## diamond cubic Si in Fd-3m
CHGNet 0.3.0 (machine-learned potential) results
cell volume: 162.8 Å³
number of atoms in the cell: 8
volume per atom: 20.35 Å³

## triclinic CoGaSn<sub>2</sub>Sb<sub>3</sub> in P1, #1
r²SCAN+rVV10 results
cell volume: 1866 Å³
number of formula units Z: 10